First-principles data

Compound & Symmetry & Method & Remark & Result \\
\hline
MgLa$_4$Si$_3$O$_{13}$ & P6$_3$, no. 173 & r²SCAN & - & conventional cell volume (Z = 2) 553.1 Å³ \\
Ni$_3$Co$_2$Si$_{10}$ & I4/mmm, no. 139 & GFN1-xTB (tight binding) & - & conventional cell volume (Z = 2) 429.3 Å³ \\
Li2C12ICl & P3 & r²SCAN & - & conventional cell volume (16 atoms) 222.6 Å³; volume per atom 13.91 Å³ \\
hcp Mo & - & PET-OMAD-S (machine-learned potential) & - & conventional cell volume 31.21 Å³; number of atoms in the cell 2 \\
wurtzite BAs & P6$_3$mc, no. 186 & MACE-MPA-0 (machine-learned potential) & - & conventional cell volume 56.24 Å³; number of atoms in the cell 4; volume per atom 14.06 Å³ \\
PtNiTa$_{10}$ & C2/m, no. 12 & MACE-MPA-0 (machine-learned potential) & - & conventional cell volume (24 atoms) 418.1 Å³ \\
BiCaI$_3$ & P2$_1$/m, no. 11 & r2SCAN+rVV10 & - & conventional cell volume 804.0 Å³; number of atoms in the cell 20 \\
YS$_2$ & P2$_1$/c, no. 14 & PBEsol & - & conventional cell volume (12 atoms) 231.7 Å³ \\
PdFe$_3$ & P$\bar{6}$m2, no. 187 & PBEsol & doubtful & conventional cell volume (4 atoms) 47.11 Å³ \\
MoFeF$_6$ & P2/c, no. 13 & r2SCAN+U & - & conventional cell volume 212.3 Å³; number of atoms in the cell 16 \\
TaAlO$_4$ & I$\bar{4}$m2, no. 119 & MACE-MPA-0 (machine-learned potential) & - & conventional cell volume (Z = 2) 141.6 Å³ \\
SnSe$_2$ & Pa$\bar{3}$, no. 205 & r²SCAN & - & conventional cell volume (Z = 4) 356.0 Å³ \\
Ti$_4$C$_2$SnPb & P2/m, no. 10 & MACE-MPA-0 (machine-learned potential) & - & conventional cell volume (Z = 1) 124.7 Å³; volume per atom 15.58 Å³ \\
KCr3NbO9 & Pmn21 & PBE+U & - & conventional cell volume (28 atoms) 360.9 Å³; volume per atom 12.89 Å³ \\
CuSe & Fm-3m & PBE & - & conventional cell volume 135.5 Å³; number of atoms in the cell 8 \\
MnK$_2$Se$_2$ & Ibam, no. 72 & HSE06 & not the ground state & conventional cell volume 623.7 Å³; number of atoms in the cell 20 \\
RhTeBr & P2$_1$/m, no. 11 & r2SCAN+D3(BJ) & - & conventional cell volume (6 atoms) 145.6 Å³ \\
PdSe & R3m, no. 160 & r²SCAN & - & conventional cell volume (hexagonal axes) 346.0 Å³; number of formula units Z 9 \\
PtBTe$_3$ & R$\bar{3}$, no. 148 & HSE06+D3 & - & conventional cell volume (hexagonal axes, Z = 6) 639.9 Å³; volume per atom 21.33 Å³ \\
AlZr$_2$Sc & I$\bar{4}$m2, no. 119 & r²SCAN & - & conventional cell volume (8 atoms) 168.9 Å³ \\
Ba5PbI4 & I4/m & r2SCAN+rVV10 & - & conventional cell volume (20 atoms) 866.8 Å³; volume per atom 43.34 Å³ \\
B11 AgZr & - & PBEsol & - & conventional cell volume (4 atoms) 77.50 Å³ \\
AlPtO$_2$ & R$\bar{3}$m, no. 166 & PBEsol & - & conventional cell volume (hexagonal axes) 123.9 Å³; number of atoms in the cell 12; volume per atom 10.32 Å³ \\
In$_2$SiTe & I$\bar{4}$2d, no. 122 & r2SCAN+rVV10 & - & conventional cell volume (Z = 4) 503.7 Å³; volume per atom 31.48 Å³ \\
Sr3HfO5 & P4/nmm & r²SCAN & - & conventional cell volume (Z = 2) 329.4 Å³ \\
Lu$_2$C$_3$N$_6$ & R$\bar{3}$c, no. 167 & rev-vdW-DF2 & - & conventional cell volume (hexagonal axes, Z = 6) 1003 Å³ \\
Zn3CoTe4O12 & P-1 & HSE06 & - & conventional cell volume (20 atoms) 245.1 Å³ \\
FeB$_4$ & Pnnm, no. 58 & PET-OMat-S (machine-learned potential) & - & conventional cell volume (10 atoms) 71.60 Å³ \\
chalcopyrite SnCdP$_2$ & I$\bar{4}$2d, no. 122 & vdW-DF3-opt2 & - & conventional cell volume 409.4 Å³; number of atoms in the cell 16 \\
L12 Pd$_3$Ti & - & PBE & - & conventional cell volume (4 atoms) 60.26 Å³ \\
AlInSe$_2$ & I$\bar{4}$2d, no. 122 & SevenNet-0 (machine-learned potential) & - & conventional cell volume 470.5 Å³; number of formula units Z 4 \\
Mo$_2$WO$_8$ & P$\bar{3}$m1, no. 164 & r2SCAN+rVV10 & - & conventional cell volume 165.8 Å³; number of formula units Z 1 \\